Computed values

| Crystal | Symmetry | Case | Functional | Remark | Result |
|---|---|---|---|---|---|
| NaF(100) (Fm-3m) with a P(010) (Cmce) overlayer | - | - | r²SCAN+rVV10 | - | work of separation W_sep 0.252 J/m^2; shortest interfacial contact distance 3.17 Å; interfacial dipole 0.329 eV |
| SrGeSe2 | Pmn21, orthorhombic | - | HSE06 | - | calculated minimum direct band gap 1.62 eV; calculated Eg (with SOC) 1.54 eV |
| WAl3 | C2/m, monoclinic | (312) slab | r²SCAN | - | WF 4.45 eV |
| Au5Sb | C2/m, monoclinic | - | r²SCAN | - | Au 5d orbital occupancy per atom 9.7; mean energy of the filled gold 5d states measured from the Fermi level -4.39 eV; Sb 5s orbital occupancy per atom 1.9; mean energy of the filled antimony 5s states measured from the Fermi level -9.29 eV; Sb 5p orbital occupancy per atom 3.4; mean energy of the filled antimony 5p states measured from the Fermi level -4.29 eV |
| CdSiAsP | I212121 | holes | r²SCAN+SOC | - | Seebeck coefficient at 900 K and a carrier concentration of 1e+18 cm⁻³ 705 μV K⁻¹; Seebeck coefficient at 900 K and a carrier concentration of 1e+19 cm⁻³ 508 μV K⁻¹; Seebeck coefficient at 900 K and a carrier concentration of 1e+20 cm⁻³ 319 μV K⁻¹; Seebeck coefficient at 900 K and a carrier concentration of 1e+21 cm⁻³ 155 μV K⁻¹ |
| Ga27As26N | P1, triclinic | nitrogen antisite on the gallium site, Wyckoff position 1a at (0.26, 0.52, 0.93), chemical potentials most favourable to the defect | r²SCAN with HSE06 band edges | further charges may be stable | energy of formation for net charge +1 with the electron chemical potential at the VBM 5.22 eV; energy of formation for net charge 0 with the electron chemical potential at the VBM 5.42 eV; energy of formation for net charge -1 with the electron chemical potential at the VBM 6.38 eV; energy of formation for net charge -2 with the electron chemical potential at the VBM 7.36 eV |
| Li2O(111) (Fm-3m) with a ZrC(100) (Fm-3m) overlayer | - | - | r²SCAN+rVV10 | this method failed a lab check: work of separation | work of separation W_sep 0.601 J/m^2 |
| Al2SiO | I-42d, tetragonal | conduction electrons | HSE06+SOC | - | Seebeck coefficient at 600 K and a carrier concentration of 1e+18 cm⁻³ 20 μV K⁻¹; Seebeck coefficient at 600 K and a carrier concentration of 1e+19 cm⁻³ 15 μV K⁻¹; Seebeck coefficient at 600 K and a carrier concentration of 1e+20 cm⁻³ -39 μV K⁻¹ |